Calculated properties

At the r2SCAN level, LuCo2Ge2 [Fmmm] shows a unit cell volume (20 atoms) of 300.4 Å³. At the MACE-MPA-0 (machine-learned potential) level, Sr2ZrPd3Sb4 [P-4m2] shows a unit cell volume of 248.4 Å³ and a number of atoms in the cell of 10. According to r²SCAN+D4, stannite Cu2ZnGeSe4 [I-42m] has a unit cell volume of 343.8 Å³ and a number of atoms in the cell of 16. At the PBEsol level, NiMoSb2 [P63/mmc] shows a unit cell volume (8 atoms) of 146.2 Å³ and a volume per atom of 18.27 Å³. According to PBEsol, In4B2NSb5 [P3m1] has a unit cell volume (Z = 1) of 278.7 Å³. According to PBEsol, Cd2STe [C2/m] has a unit cell volume (24 atoms) of 563.5 Å³ and a volume per atom of 23.48 Å³. According to r2SCAN, Sc4Ag4AlGa3 [Imm2] has a unit cell volume of 443.7 Å³ and a number of atoms in the cell of 24. At the PET-OMat-S+D3(BJ) (machine-learned potential) level, As2SeSBr2 [Pm] shows a unit cell volume (Z = 1) of 154.5 Å³. According to SOGGA11, MnGe2SSe2 [Imm2] has a unit cell volume of 237.6 Å³, a number of formula units Z of 2 and a volume per atom of 19.80 Å³. According to HSE06, MnRh2Al3 [P4/mmm] (remark: doubtful) has a unit cell volume (6 atoms) of 81.97 Å³. According to PET-OMat-S (machine-learned potential), MoSi2-type Ti2Pd [I4/mmm] has a unit cell volume (Z = 2) of 96.93 Å³. According to PET-OMAD-S (machine-learned potential), PtTeSe [P3m1] (remark: doubtful: it relaxed to a cell whose proportions differ from the given one's by over 8%) has a unit cell volume (3 atoms) of 65.91 Å³. According to PBE, Fe2CoCu [P2/m] has a unit cell volume (Z = 1) of 46.37 Å³. At the MACE-MPA-0 (machine-learned potential) level, Hf6MnAsP [P-6] shows a unit cell volume (9 atoms) of 165.8 Å³. According to MACE-MPA-0 (machine-learned potential), Sn2Cr3Te8 [C2/m] has a unit cell volume (26 atoms) of 788.9 Å³. According to HSE06, HfZrTaNbSn2 [C2] has a unit cell volume of 250.5 Å³, a number of formula units Z of 2 and a volume per atom of 20.88 Å³. According to WC, RuRh3Al4 [Pmmm] has a unit cell volume of 106.1 Å³, a number of atoms in the cell of 8 and a volume per atom of 13.27 Å³. At the r²SCAN+rVV10 level, Ag2In2SiSe6 [Cc] shows a unit cell volume of 1128 Å³ and a number of formula units Z of 4. According to HSE06, SrLa2Te2F4 [I4/mmm] has a unit cell volume of 380.7 Å³ and a number of atoms in the cell of 18. According to r2SCAN, SrTa2S5O [Cm] has a unit cell volume (Z = 2) of 402.7 Å³. At the r²SCAN-L level, Ti4TaWAl6 [C2/m] shows a unit cell volume of 379.3 Å³ and a number of formula units Z of 2. At the SevenNet-0 (machine-learned potential) level, Fe6SnGe2Si3 [P3m1] shows a unit cell volume of 168.5 Å³ and a number of atoms in the cell of 12. At the r²SCAN+rVV10 level, 1T-TiSe2 [P-3m1] shows a unit cell volume (3 atoms) of 66.30 Å³ and a volume per atom of 22.10 Å³. According to PBEsol, Cu2Ga2Se2TeS [P1] has a unit cell volume of 175.1 Å³ and a number of formula units Z of 1. According to r2SCAN, Cu2CdGeS3Se [Cm] has a unit cell volume of 328.8 Å³ and a number of atoms in the cell of 16. According to PBEsol, MgZnTe2 [I-42d] has a unit cell volume of 489.1 Å³, a number of atoms in the cell of 16 and a volume per atom of 30.57 Å³. According to r2SCAN, Li4Cu3Mn5O16 [C2/m] has a unit cell volume (56 atoms) of 543.8 Å³ and a volume per atom of 9.710 Å³. According to PET-OMat-S (machine-learned potential), Sr2HfFeO6 [P4/mmm] has a unit cell volume (10 atoms) of 130.5 Å³ and a volume per atom of 13.05 Å³. At the PET-OMat-S (machine-learned potential) level, Nb3Co3Ge2Si [P-62m] shows a unit cell volume of 126.9 Å³, a number of formula units Z of 1 and a volume per atom of 14.10 Å³. At the PET-MAD-S 1.6 (machine-learned potential) level, Mg2HgZnTe4 [R3m] shows a unit cell volume (hexagonal axes) of 788.0 Å³ and a number of atoms in the cell of 24. At the HSE06 level, InAsO3 [R3m] shows a unit cell volume (hexagonal axes) of 234.8 Å³ and a number of atoms in the cell of 15. According to r²SCAN+rVV10, AgInSnSe4 [I-4] has a unit cell volume of 390.2 Å³ and a number of atoms in the cell of 14.